We ran DFT (PBEsol) on the (10-11) surface of hexagonal Co6Ge6V (No. 191) (3.7 Å film) and found that its mean distance to the nearest neighbour is 2.296 Å, its distance between the film's outermost nuclei is 4.275 Å and its shortest distance between two atoms is 2.217 Å.
When rhombohedral As2In4NSb (No. 160) (-3% uniaxial strain along [0001], other dimensions held) is calculated with HSE06 hybrid DFT, the theoretical band gap is 0.00 eV.
When tetragonal BaGa2Te4 (No. 97) is calculated with r2SCAN+rVV10, the quadrupole coupling size (Ga) is 3.55 MHz, the highest NQR line (Ga) is 1.79 MHz, the field gradient Vzz (Te) is -36.6 ×10²¹ V/m² and the field gradient's asymmetry (Te) is 0.37.
When tetragonal GeLaOPt (No. 129) is calculated with r2SCAN meta-GGA, the states at the Fermi level per eV per atom of its element (La 5d) is 0.14, the states at the Fermi level per eV per atom of its element (La 4f) is 0.040, the states at the Fermi level per eV per atom of its element (Pt 5d) is 0.41, the states at the Fermi level per eV per atom of its element (Ge 4s) is 0.009, the states at the Fermi level per eV per atom of its element (Ge 4p) is 0.42 and the states at the Fermi level per eV per atom of its element (O 2p) is 0.031.